| crystal | case | theory | remark | result |
|---|---|---|---|---|
| amorphous Si-N-O (40 at.% N and 20 at.% O, balance Si) | point defect P<sub>Si</sub> | hybrid DFT (HSE06) | this method missed its lab check in oxides; a learned potential made the glass | standard deviation over sites of the vertical charge transition level above the VBM, charge 0 to +1 1.01 eV; standard deviation over sites of the vertical charge transition level above the VBM, charge 0 to -1 0.82 eV; standard deviation over sites of the vertical charge transition level above the VBM, charge -1 to 0 0.43 eV |
| amorphous O-Zr-Al (18.2 at.% Zr and 18.2 at.% Al, balance O) | point defect H<sub>i</sub> | hybrid DFT (HSE06) | this method missed its lab check; a learned potential made the glass | standard deviation over sites of the vertical charge transition level above the VBM, charge -1 to 0 0.21 eV |
| amorphous O-Hf (33.3 at.% Hf, balance O) | point defect Li<sub>Hf</sub> | hybrid DFT (HSE06) | this method missed its lab check; a learned potential made the glass | standard deviation over sites of the vertical charge transition level above the VBM, charge -2 to -3 0.13 eV |
| amorphous O-In (40 at.% In, balance O) | point defect Ru<sub>In</sub> | hybrid DFT (HSE06) | this method missed its lab check; a learned potential made the glass | standard deviation over sites of the vertical charge transition level above the VBM, charge +3 to +2 0.25 eV; standard deviation over sites of the vertical charge transition level above the VBM, charge +1 to +2 0.35 eV; standard deviation over sites of the vertical charge transition level above the VBM, charge 0 to +1 0.28 eV |
| amorphous O-Si (33.3 at.% Si, balance O) | point defect Cr<sub>Si</sub> | hybrid DFT (HSE06) | this method missed its lab check; a learned potential made the glass; HSE06 spreads holes too much in silica; often inside a band | standard deviation over sites of the vertical charge transition level above the VBM, charge -1 to -2 0.16 eV |
| amorphous Hf2Si2O5N2 | Al on Hf's site | hybrid DFT (HSE06) | this method missed its lab check in oxides; a learned potential made the glass; only 3 of 6 sites gave a value | standard deviation over sites of the vertical charge transition level above the VBM, charge 0 to -1 0.26 eV |
| amorphous O-Y (40 at.% Y, balance O) | point defect Cl<sub>O</sub> | hybrid DFT (HSE06) | this method missed its lab check; a learned potential made the glass; only 2 of 6 sites gave a value | standard deviation over sites of the vertical charge transition level above the VBM, charge 0 to +1 0.25 eV |
| amorphous O-Al-Si (25 at.% Al and 12.5 at.% Si, balance O) | point defect C<sub>Si</sub> | hybrid DFT (HSE06) | this method missed its lab check; a learned potential made the glass; HSE06 spreads holes too much in silica; often inside a band | standard deviation over sites of the vertical charge transition level above the VBM, charge -1 to -2 0.16 eV |
| amorphous SnO2 | Sn vacancy | hybrid DFT (HSE06) | this method missed its lab check; a learned potential made the glass; only 3 of 6 sites gave a value | standard deviation over sites of the vertical charge transition level above the VBM, charge -4 to -3 0.22 eV |
| amorphous O-Ge (33.3 at.% Ge, balance O) | point defect F<sub>O</sub> | hybrid DFT (HSE06) | this method missed its lab check; a learned potential made the glass; often inside a band | standard deviation over sites of the vertical charge transition level above the VBM, charge 0 to -1 0.14 eV |